Formula	Symmetry	Theory	Result
GaAlNP	P3m1	SOGGA11	lowest zone-center optical phonon frequency (negative if imaginary) 46.30 cm^-1
SrCu2SiS4	I-42m	r2SCAN+D3(BJ)-ATM	lowest zone-center optical phonon frequency (negative if imaginary) 58.40 cm^-1; ⟨ε_∞⟩ 6.386; static refractive index n(0) averaged over directions 2.527